Q: What does r²SCAN+U give for Co5O8 (space group C2)?
A: The energy of formation is -1.08 eV per atom.

Task: estimate the vdW-DF result for Zn2MgCdSe4 (space group P-42m) (remark: doubtful: it includes the strain energy of another functional's geometry).
Answer: energy of formation -0.85 eV per atom

Q: What does r2SCAN give for L12 Mn3Sb?
A: The energy of formation is -0.08 eV per atom.

Task: estimate the r²SCAN+D4 result for AlPBr4Cl4 (space group F-43m).
Answer: energy of formation -0.97 eV per atom

Task: estimate the r2SCAN result for NiTi4P (space group P4/mcc).
Answer: energy of formation -0.65 eV per atom

Task: estimate the r²SCAN+rVV10 result for As2PoTe2 (space group C2/m).
Answer: energy of formation 0.01 eV per atom

Task: estimate the r2SCAN result for Al3YC3 (space group P63/mmc).
Answer: energy of formation -0.43 eV per atom

Q: What does r2SCAN give for Cr2LiO4 (space group P21/c)?
A: The energy of formation is -2.26 eV per atom.